Computed values

[r2SCAN+rVV10] Au (100) (Fm-3m)/CsPbCl3 (100) (Pm-3m): shortest interatomic distance across the interface = 2.85 Å, interface dipole barrier = 0.576 eV
[r2SCAN+rVV10] GaAs (100) (F-43m)/AlAs (100) (F-43m), fit 2: shortest interatomic distance across the interface = 2.45 Å, interface dipole potential step = -0.06 eV
[r2SCAN+rVV10] I4/mcm Hf2Si(101) on P-3m1 SrMg2As2(10-11): shortest interatomic distance across the interface = 2.59 Å, interface dipole barrier = 0.883 eV
[r2SCAN+rVV10] Cu6Sn5 (001) (C2/c)/P (010) (Cmce): shortest interatomic distance across the interface = 2.21 Å, interface dipole barrier = -0.12 eV
[r2SCAN+rVV10] PdAs2 (110) (Pa-3)/CaCrO4 (101) (I41/amd): shortest interatomic distance across the interface = 2.34 Å, interface dipole barrier = 1.05 eV
[r2SCAN+rVV10] Cu15Si4 (100) (I-43d)/CaIr2P2 (10-10) (P3221): shortest interatomic distance across the interface = 2.25 Å, interface dipole barrier = 1.24 eV
[r2SCAN+rVV10] Immm RbO(011) on Pn-3m SiC2N4(111): shortest interatomic distance across the interface = 1.64 Å, interface dipole barrier = -2.66 eV
[r2SCAN+rVV10] P6222 NbGe2(10-10) on I-42d CdSnAs2(110): shortest interatomic distance across the interface = 2.44 Å, interface dipole barrier = -0.861 eV
[r2SCAN+rVV10] Sn (110) (I41/amd)/ScAlCO (01-12) (R-3m): shortest interatomic distance across the interface = 2.29 Å, interface dipole barrier = 1.46 eV
[r2SCAN+rVV10] TaP (101) (I41md)/B4C (010) (Cm): shortest interatomic distance across the interface = 1.82 Å, interface dipole barrier = 0.42 eV
[r2SCAN+rVV10] Sb2Te3 (0001) (R-3m)/B (10-11) (R-3m): shortest interatomic distance across the interface = 2.29 Å, interface dipole barrier = -0.69 eV
[r2SCAN+rVV10] DyH2 (111) (Fm-3m)/BeO (11-20) (P63mc): shortest interatomic distance across the interface = 1.46 Å, interface dipole barrier = -0.239 eV
[r2SCAN+rVV10] Pt (111) (Fm-3m)/La2O2S (01-11) (P-3m1): shortest interatomic distance across the interface = 2.07 Å, interface dipole barrier = 2.04 eV
[r2SCAN+rVV10] ZrRu (110) (Pm-3m)/AlN (10-10) (P63mc): shortest interatomic distance across the interface = 2.20 Å, interface dipole barrier = 0.271 eV
[r2SCAN+rVV10] R-3 Mo3Te4(10-11) on I41md NbAs(001): shortest interatomic distance across the interface = 2.72 Å
[r2SCAN+rVV10] HoHg (100) (Pm-3m)/K2PtS2 (001) (Immm): shortest interatomic distance across the interface = 2.96 Å, interface dipole barrier = 2.74 eV